DFT results

compound; symmetry; functional; remark; result
trigonal LiCaAlF6; No. 163; vdW-DF3-opt2; -; "unit cell volume 209.5 Å³; number of atoms in the cell 18"
monoclinic YScAl2O6; No. 14; DFT-PBEsol; -; "cell volume V 226.2 Å³; number of formula units Z 2"
CuAsSe; P-3m1; DFT (r2SCAN); -; "unit-cell volume 128.9 Å³; number of atoms in the cell 6"
Ba2YAg5S6; C2/m; DFT (r2SCAN); -; unit cell volume (Z = 2) 652.1 Å³
monoclinic La2RuZn2; No. 12; DFT (r2SCAN); -; "unit cell volume 472.4 Å³; number of atoms in the cell 20"
orthorhombic MoCo; No. 51; DFT-PBEsol; -; "volume of the unit cell 49.91 Å³; number of formula units Z 2"
Na2GeBr2Cl2; Cmmm; HISS; -; unit cell volume (Z = 2) 381.5 Å³
Cu3VSe2S2; Cmm2; DFT (r2SCAN); -; "conventional cell volume 328.8 Å³; number of formula units Z 2"
LaPd2Sb2; P4/nmm; optB88-vdW; -; "unit cell volume 240.0 Å³; number of formula units Z 2; volume per atom 24.00 Å³"
rhombohedral La2MgNiO6; No. 148; r2SCAN+U; -; "cell volume (hexagonal axes) 342.0 Å³; number of atoms in the cell 30"
orthorhombic Zr2IBr5; No. 38; r2SCAN+rVV10; -; "cell volume 517.4 Å³; number of formula units Z 2"
SrMnO3; Pm-3m; DFT-PBEsol; -; "cell volume 54.12 Å³; number of atoms in the cell 5"
tetragonal RuNiSi4; No. 123; MACE-MPA-0 (machine-learned potential); doubtful: it relaxed to a cell whose proportions differ from the given one's by over 8%; unit cell volume (Z = 1) 86.15 Å³
CsRbPt3S4; Cmcm; DFT (r2SCAN); -; unit cell volume (Z = 4) 954.9 Å³
trigonal TiHfNbN3; No. 156; PET-OMat-S (machine-learned potential); -; "cell volume 64.85 Å³; number of formula units Z 1"
NaLi3Mg4Sb4O16; C2; DFT (r2SCAN); -; "unit cell volume 1288 Å³; number of formula units Z 4"
tetragonal CoMnN2; No. 115; DFT-PBEsol; -; "unit cell volume (Z = 1) 37.04 Å³; volume per atom 9.260 Å³"
monoclinic N2S3Cl2; No. 4; r2SCAN+D4; -; "cell volume V 298.6 Å³; number of atoms in the cell 14"
orthorhombic Ag5AuSn2; No. 38; PET-OMat-S (machine-learned potential); -; "volume of the conventional unit cell 311.4 Å³; number of formula units Z 2"
tetragonal PbBiSbTe4; No. 119; MACE-MPA-0 (machine-learned potential); -; "unit cell volume 505.7 Å³; number of formula units Z 2; volume per atom 36.12 Å³"
gamma′-TiNi3; -; HISS; -; "unit-cell volume 44.67 Å³; number of formula units Z 1"
monoclinic V7CrGa4N4; No. 6; DFT (r2SCAN); -; "unit-cell volume 187.0 Å³; number of atoms in the cell 16"
Cd2AlSbSe2; R3m; r2SCAN+rVV10; -; "unit cell volume (hexagonal axes) 514.1 Å³; number of atoms in the cell 18; volume per atom 28.56 Å³"
tetragonal RhPt8; No. 139; hybrid DFT (HSE06); -; unit-cell volume (Z = 2) 269.2 Å³